Calculated properties

At the GGA-PBEsol level, Cs4Na2SbP in P-6m2, No. 187 shows an average volume per atom of 40 Å3/atom.

At the GGA-PBEsol level, Cs3H2F in Immm (+0.75% biaxial strain in the (001) plane) shows an average volume per atom of 29 Å3/atom.

At the GGA-PBEsol level, Ba2ScAuSe6 in Fm-3m shows an average volume per atom of 27 Å3/atom.

According to r²SCAN, Cu2TiVMo2O12 in P1, No. 1 has an average volume per atom of 11 Å3/atom.